Calculated properties

According to r2SCAN+rVV10, Y8P3Te3Se in R-3m (remark: metallic, and in good metals electrons carry most of the heat) has a Pugh's ratio B/G of 1.61, a longitudinal sound velocity of 5.03 km s⁻¹, a shear sound velocity of 2.93 km s⁻¹, an average sound velocity of 3.25 km s⁻¹, a Debye temperature of 324 K and an amorphous limit of the lattice thermal conductivity of 0.68 W m⁻¹ K⁻¹. At the r2SCAN+rVV10 level, F6Tl2V in Fm-3m shows a spin polarization near the Fermi level of 100 % and a largest local magnetic moment (spin contribution) of 0.887 μ_B. At the r2SCAN level, Sr2RuO5 in P21/c shows a V/N of 14.6 Å³/atom. At the HSE06 level, C22H26CuF6N6O2Si in P-1 shows a max. abs. magnetic moment per Cu atom (within atomic spheres) of 0.72 μ_B. At the r2SCAN level, GaO5ScSr2 in Cmc21 shows a bulk modulus of 83.0 GPa. According to r2SCAN, Ti3VIr2 in Pmmm has a V/N of 14.9 Å³/atom. According to the study of a defect (r2SCAN+rVV10, against HSE06's band edges), P_S in BCu3S3 in Pnma has a defect formation energy E_f (EF at midgap, most favorable chemical potentials) of 0.94 eV. At the r2SCAN+rVV10 shifted to the HSE06 gap level, Sr(OH)2·H2O in Pmc21 shows a long-wavelength index of refraction of 1.59, an electronic contribution to the dielectric constant of 2.53, an index of refraction at 589 nm of 1.60, a long-wavelength birefringence of 0.026, a birefringence at 589 nm of 0.028 and an Abbe number (νd) of 71. According to r2SCAN, Cu3Ir2 in R-3m has an absorption cross section per unit volume of a small sphere in water from 400 to 700 nm of 12 μm²/μm³ and an absorption cross section per unit volume of a small sphere in water from 700 to 1350 nm of 2.6 μm²/μm³. At the HSE06 level, Ag_i in a-Al2HfO5 (arithmetic mean over sites) (remark: this method failed its lab check; a learned potential made the glass) shows a (0/−) thermodynamic transition level above the valence band edge of 4.00 eV, a (0/−) thermodynamic transition level below the conduction band edge of 1.73 eV, a (3+/+) thermodynamic transition level above the valence band edge of 0.71 eV, a (3+/+) thermodynamic transition level below the conduction band edge of 5.02 eV, a (+/−) thermodynamic transition level above the valence band edge of 4.40 eV and a (+/−) thermodynamic transition level below the conduction band edge of 1.33 eV. At the r2SCAN level, Co3CuSc4 in P4/mmm shows a reflectance at 450 nm of 46 %, a reflectance at 550 nm of 43 %, a reflectance at 633 nm of 44 % and a reflectance at 650 nm of 44 %. At the HSE06 level, InN6Y5 in P2/m ((010)-plane biaxial strain: +2.4%) shows a frequency of the lowest Γ-point optical mode (negative values denote imaginary frequencies) of 57.60 cm-1.